monoclinic CrCuAgF<sub>6</sub> in C2/c, No. 15 by r²SCAN+U -> S<sub>vib</sub>(50 K) 28.8 J/(mol K), S<sub>vib</sub>(100 K) 79.2 J/(mol K), S<sub>vib</sub>(200 K) 170.1 J/(mol K), S<sub>vib</sub>(298 K) 240.3 J/(mol K), S<sub>vib</sub>(600 K) 383.4 J/(mol K), S<sub>vib</sub>(1000 K) 495.0 J/(mol K)
tetragonal Co<sub>2</sub>YGe<sub>2</sub> in I4/mmm, No. 139 by r2SCAN -> S<sub>vib</sub>(50 K) 10.5 J/(mol K), S<sub>vib</sub>(100 K) 44.5 J/(mol K), S<sub>vib</sub>(200 K) 107.0 J/(mol K), S<sub>vib</sub>(298 K) 151.0 J/(mol K), S<sub>vib</sub>(600 K) 235.0 J/(mol K), S<sub>vib</sub>(1000 K) 298.0 J/(mol K)
tetragonal Pt<sub>6</sub>HfY in P4/mmm, No. 123 by r2SCAN -> ΔE<sub>hull</sub> 0.0 meV atom⁻¹, cohesive energy 6.69 eV/atom, density of states at the Fermi energy 0.40 per eV per atom, unrenormalised electronic heat capacity coefficient 7.60 mJ/(mol K²), D<sub>calc</sub> 17.97 g/cc, DFT+SOC formation energy -1.087 eV/atom
monoclinic Y<sub>7</sub>La<sub>3</sub> in C2/m, No. 12 by r2SCAN -> ΔE<sub>hull</sub> 59 meV atom⁻¹, cohesive energy 4.00 eV/atom, density of states at the Fermi energy 1.15 per eV per atom, unrenormalised electronic heat capacity coefficient 27.0 mJ/(mol K²), D<sub>calc</sub> 4.99 g/cc
monoclinic Ga<sub>3</sub>Pd<sub>7</sub> in C2/m, No. 12 by r2SCAN -> ΔE<sub>hull</sub> 1 meV atom⁻¹, cohesive energy 4.31 eV/atom, density of states at the Fermi energy 0.28 per eV per atom, unrenormalised electronic heat capacity coefficient 6.6 mJ/(mol K²), D<sub>calc</sub> 10.82 g/cc
orthorhombic GaAg<sub>2</sub> in Cmc2<sub>1</sub>, No. 36 by r2SCAN -> ΔE<sub>hull</sub> 7 meV atom⁻¹, cohesive energy 2.86 eV/atom, density of states at the Fermi energy 0.24 per eV per atom, unrenormalised electronic heat capacity coefficient 1.68 mJ/(mol K²), D<sub>calc</sub> 9.33 g/cc
hexagonal Ga<sub>6</sub>Ca<sub>2</sub>Sr in P6/mmm, No. 191 by r2SCAN -> ΔE<sub>hull</sub> 20 meV atom⁻¹, cohesive energy 3.14 eV/atom, density of states at the Fermi energy 0.41 per eV per atom, unrenormalised electronic heat capacity coefficient 8.55 mJ/(mol K²), D<sub>calc</sub> 4.53 g/cc
cubic IrMnCsH<sub>6</sub> in P2<sub>1</sub>3, No. 198 by PET-OMat, harmonic, on a structure that the potential relaxed and DFT didn't -> MLIP ratio of the top to the bottom of the first phonon gap (1 if gapless) 1.32, E<sub>ZP</sub> (ML potential) 138.5 meV atom⁻¹, S<sub>vib</sub> (298 K, MLIP) 166.5 J/(mol K)
Ag6MnCl12 in R-3 by r²SCAN+U+rVV10 -> ΔE<sub>hull</sub> 29 meV atom⁻¹, density of states at the Fermi energy 0.35 per eV per atom, unrenormalised electronic heat capacity coefficient 15.6 mJ/(mol K²), D<sub>calc</sub> 4.36 g/cc
double perovskite ScSr<sub>2</sub>SbO<sub>6</sub> in P2<sub>1</sub>/c, No. 14 by r2SCAN -> S<sub>vib</sub>(50 K) 14 J/(mol K), S<sub>vib</sub>(100 K) 55 J/(mol K), S<sub>vib</sub>(200 K) 143 J/(mol K), S<sub>vib</sub>(298 K) 215 J/(mol K), S<sub>vib</sub>(600 K) 368 J/(mol K), S<sub>vib</sub>(1000 K) 491 J/(mol K)
triclinic Ag<sub>2</sub>NiCo<sub>2</sub>Rh in P1, No. 1 by PBEsol+DMFT -> Sommerfeld constant 128.76 mJ/(mol K²)
Mg2ZrTaN4 in P2/m by r2SCAN -> ΔE<sub>hull</sub> 68 meV atom⁻¹, cohesive energy 5.95 eV/atom, density of states at the Fermi energy 0.20 per eV per atom, unrenormalised electronic heat capacity coefficient 3.84 mJ/(mol K²), D<sub>calc</sub> 7.19 g/cc, DFT+SOC formation energy -1.423 eV/atom
orthorhombic TlKAsSe<sub>3</sub> in Pmmn, No. 59 by r²SCAN+rVV10 -> ΔE<sub>hull</sub> 38 meV atom⁻¹, cohesive energy 2.97 eV/atom, density of states at the Fermi energy 0.08 per eV per atom, unrenormalised electronic heat capacity coefficient 1.08 mJ/(mol K²), D<sub>calc</sub> 5.03 g/cc, DFT+SOC formation energy -0.542 eV/atom
hexagonal Ni<sub>2</sub>W in P6/mmm, No. 191 by r2SCAN -> entropy at 298.15 K 91.65 J/(mol K)
tetragonal Hg<sub>2</sub>CuBSe<sub>4</sub> in I-4, No. 82 by r2SCAN -> ΔE<sub>hull</sub> 38 meV atom⁻¹, cohesive energy 2.85 eV/atom, density of states at the Fermi energy 0.002 per eV per atom, unrenormalised electronic heat capacity coefficient 0.032 mJ/(mol K²), D<sub>calc</sub> 7.32 g/cc, DFT+SOC formation energy -0.212 eV/atom
cubic NiBiSe in P2<sub>1</sub>3, No. 198 by r2SCAN -> heat capacity at constant pressure (T = 300 K) 74.4 J/(mol K), specific heat c at T = 300 K 0.215 kJ/(kg K), C<sub>el</sub> 0.9 J/(mol K)
RuAgCo in P3m1 by PBEsol+DMFT -> Sommerfeld constant 23.430 mJ/(mol K²)
orthorhombic TiHfSi in Fmmm, No. 69 by PBEsol+DMFT -> Sommerfeld constant 4.053 mJ/(mol K²)
NpPu3S4 in Pm-3m by r2SCAN -> ΔE<sub>hull</sub> 20 meV atom⁻¹, cohesive energy 5.37 eV/atom, density of states at the Fermi energy 0.78 per eV per atom, unrenormalised electronic heat capacity coefficient 14.72 mJ/(mol K²), D<sub>calc</sub> 10 g/cc, DFT+SOC formation energy -2.061 eV/atom
cubic AlMnCo<sub>2</sub> in Fm-3m, No. 225 by r2SCAN -> S<sub>vib</sub>(50 K) 2.4 J/(mol K), S<sub>vib</sub>(100 K) 17.6 J/(mol K), S<sub>vib</sub>(200 K) 58.0 J/(mol K), S<sub>vib</sub>(298 K) 90.8 J/(mol K), S<sub>vib</sub>(600 K) 155.6 J/(mol K), S<sub>vib</sub>(1000 K) 205.6 J/(mol K)
Ta4NiGa in P4/mcc by r2SCAN -> ΔE<sub>hull</sub> 0.0 meV atom⁻¹, cohesive energy 6.84 eV/atom, density of states at the Fermi energy 0.50 per eV per atom, unrenormalised electronic heat capacity coefficient 7.14 mJ/(mol K²), D<sub>calc</sub> 14.6 g/cc, DFT+SOC formation energy -0.294 eV/atom
tetragonal GaNi<sub>5</sub>Se<sub>2</sub> in I4/mmm, No. 139, 2D sheet, 1L by PBEsol+DMFT -> Sommerfeld constant 12.080 mJ/(mol K²)
V4Ge2N in Pbam by r2SCAN -> ΔE<sub>hull</sub> 35 meV atom⁻¹, cohesive energy 5.13 eV/atom, density of states at the Fermi energy 0.49 per eV per atom, unrenormalised electronic heat capacity coefficient 8.05 mJ/(mol K²), D<sub>calc</sub> 6.80 g/cc
monoclinic Zn<sub>2</sub>Ca<sub>2</sub>P<sub>3</sub> in C2/m, No. 12 by r2SCAN -> C<sub>V</sub>,m at 50 K 37.1 J/(mol K), C<sub>V</sub>,m at 100 K 95.9 J/(mol K), C<sub>V</sub>,m at 200 K 145.6 J/(mol K), C<sub>V</sub>,m at 298 K 160.3 J/(mol K), C<sub>V</sub>,m at 600 K 170.8 J/(mol K), C<sub>V</sub>,m at 1000 K 172.9 J/(mol K)